Simulation summary

Crystal  Symmetry  Functional  Result
cubic Cs₂AgYCl₆  Fm-3m  r2SCAN+rVV10  unit cell volume 1200 Å³; number of atoms in the cell 40
rhombohedral LuAl(BO₃)₂  R-3  r2SCAN  volume of the conventional unit cell (hexagonal axes, 30 atoms) 285.3 Å³
perovskite YTiO₃  Pnma  optB86b-vdW  unit cell volume (20 atoms) 228.4 Å³
GaAl4Sb5  Cm  AM05  unit-cell volume 587.3 Å³; number of formula units Z 2; volume per atom 29.37 Å³
orthorhombic PtAu  Pmmn  SG4  unit cell volume (Z = 2) 63.62 Å³
triclinic C₆H₈Ga₂O₄  P-1  SevenNet-l3i5+D3(BJ) (machine-learned potential)  conventional cell volume 197.0 Å³; number of atoms in the cell 20
GeSi9C2  P3m1  r2SCAN+rVV10  conventional cell volume 215.4 Å³; number of atoms in the cell 12; volume per atom 17.95 Å³
tetragonal Ca₂PtIn  P4/mmm  PBEsol  cell volume (4 atoms) 94.14 Å³
K2YCoO4  Pm  PBEsol  cell volume V 116.7 Å³; number of atoms in the cell 8; volume per atom 14.59 Å³
monoclinic Na₃Bi₂ScS₆  C2/m  r2SCAN  conventional cell volume 544.3 Å³; number of formula units Z 2
orthorhombic Ag₁₂CuAu  Cmmm  r2SCAN  volume of the unit cell (Z = 2) 474.0 Å³
Cd2SnSe3  P-3m1  SevenNet-0 (machine-learned potential)  conventional cell volume (6 atoms) 150.6 Å³; volume per atom 25.10 Å³
cubic OsPt₁₅Si₈  F-43m  r2SCAN  unit cell volume 1469 Å³; number of formula units Z 4
orthorhombic ordered Cd₀.₂Hg₀.₈Se₀.₂Te₀.₈  Imm2  r2SCANh  conventional cell volume (20 atoms) 675.5 Å³; volume per atom 33.78 Å³
trigonal Ti₂Pt₃S₆Se₄  P3m1  r2SCAN+D3(BJ)  unit cell volume (15 atoms) 301.3 Å³
triclinic CrBr₂Cl  P1  rVV10  unit cell volume (Z = 2) 203.4 Å³